Calculated properties

Task: estimate the MVS result for the titanium tungsten indium carbide TiWInC [P63mc].
Answer: calculated bandgap energy 0.00 eV

Task: estimate the r2SCAN+rVV10 result for ordered Nb2Se0.5S0.5 [P4mm].
Answer: calculated bandgap energy 0.00 eV

Q: What does DFT-LDA give for ScBi2SbS6 [P1]?
A: The calculated bandgap energy is 1.32 eV.

Task: estimate the HSE06 hybrid DFT result for Sc2NiSn2 intermetallic [C2/m].
Answer: calculated bandgap energy 0.00 eV

Q: What does r2SCAN meta-GGA give for Zr5ZnSn3 intermetallic [P63/mcm]?
A: The calculated bandgap energy is 0.00 eV.

Task: estimate the HSE06 hybrid DFT result for the yttrium selenide Y2Se3 [C2/m] ((001) in-plane biaxial strain of +1.5%).
Answer: calculated bandgap energy 2.04 eV

Task: estimate the r2SCAN meta-GGA result for the hafnium nitride Hf2N [P-3m1].
Answer: calculated bandgap energy 0.00 eV

Q: What does HSE06 hybrid DFT give for BaSr3Er2Nb2O12 [Cm] (remark: 4f levels left out)?
A: The calculated bandgap energy is 4.78 eV.

Q: What does HSE06 hybrid DFT give for the bismuth indium tantalum oxide Bi3InTa4O16 [P1]?
A: The calculated bandgap energy is 4.18 eV.

Task: estimate the HSE06 hybrid DFT result for the copper tin silicide Cu5SnSi [P4/mmm] (-3% axial strain in the [110] direction).
Answer: calculated bandgap energy 0.00 eV

Q: What does rev-vdW-DF2 give for TiSnSSe3 [Cm]?
A: The calculated bandgap energy is 0.00 eV.

Task: estimate the HISS result for Cd2Zn3SSe4 [R3m].
Answer: calculated bandgap energy 2.25 eV